Calculated properties

PBEsol run on cubic europium hexaboride (Pm-3m) finished: magnetic moment = 6.82 μB per formula unit
PBEsol run on Mg3Mn2SnBr18 (P-1) (remark: doubtful: it relaxed to a cell whose proportions differ from the given one's by over 8%; another spin order may be lower) finished: magnetic moment = 6.0 μB/formula unit
optB88-vdW run on monoclinic Na2MnSnSTe3 (Cm) (remark: another spin order may be lower) finished: magnetic moment = 4.20 μB/formula unit
HSE06 run on rhombohedral CePa2O7 (R-3m) finished: net magnetic moment = 0.00 μB per formula unit
r²SCAN run on cubic Cr3RuN (Pm-3m) finished: total spin moment = 0.00 μB per formula unit
vdW-DF3-opt2 run on tetragonal Cs2Cl (P4/mmm) finished: total magnetic moment = 0.00 μB/formula unit
r²SCAN run on triclinic LuWO4Cl (P-1) finished: net magnetic moment = 0.00 μB/formula unit
RPBE run on rhombohedral TiAl3O6 (R3) (remark: another spin order may be lower) finished: magnetic moment per formula unit = 1.0 μB